Calculated properties

Calculations on Mg₃ZrAu₄ [Im3̄m] with r2SCAN meta-GGA yield a cell volume V of 293.0 Å³, a number of formula units Z of 2 and a volume per atom of 18.31 Å³.

With MACE-MPA-0 (machine-learned potential), we obtain for body-centered cubic magnesium a cell volume V (2 atoms) of 45.33 Å³.

With DFT (PBEsol), we obtain for TiNbP₂ [R3m] a cell volume V (hexagonal axes, Z = 3) of 184.7 Å³ and a volume per atom of 15.39 Å³.

Calculations on SrCaTi2Ge2O10 [P21] with r2SCAN meta-GGA yield a cell volume V of 398.1 Å³ and a number of atoms in the cell of 32.

Calculations on zinc-blende GaP [F-43m] with r2SCAN meta-GGA yield a cell volume V (Z = 4) of 161.7 Å³.

Calculations on Al₅PN₂Sb₂ [Imm2] with DFT (PBEsol) yield a cell volume V (20 atoms) of 361.4 Å³.

With r²SCAN+rVV10, we obtain for Tm₅Te₈ [R3̄m] a cell volume V (hexagonal axes) of 1302 Å³ and a number of atoms in the cell of 39.

Calculations on CsLiSnBr₄Cl₂ [C2] with rev-vdW-DF2 yield a cell volume V of 644.9 Å³ and a number of atoms in the cell of 18.

Calculations on Ca₂HfO₄ [I4/mmm] with BLYP yield a cell volume V of 207.8 Å³ and a number of formula units Z of 2.

With r2SCAN meta-GGA, we obtain for L12 AuAg₃ [Pm3̄m] a cell volume V of 69.40 Å³, a number of atoms in the cell of 4 and a volume per atom of 17.35 Å³.

Calculations on HfZrNi₈As₄ [Cmmm] with r2SCAN meta-GGA yield a cell volume V of 366.3 Å³ and a number of formula units Z of 2.

With DFT (PBEsol), we obtain for Mg4Co3PtSb4 [P-43m] a cell volume V (12 atoms) of 222.0 Å³.

With rev-vdW-DF2, we obtain for MoPt₂ [Immm] a cell volume V of 91.34 Å³ and a number of atoms in the cell of 6.

With PET-OMAD-S (machine-learned potential), we obtain for Zn4SiGeSe8 [I-4] a cell volume V of 642.1 Å³, a number of formula units Z of 2 and a volume per atom of 22.93 Å³.

With HSE06 hybrid DFT, we obtain for Sr₈TeSe₃H₈ [C2/m] a cell volume V of 835.6 Å³ and a number of atoms in the cell of 40.

Calculations on GdNiGa₄ [Cmcm] with r2SCAN meta-GGA yield a cell volume V of 407.3 Å³ and a number of formula units Z of 4.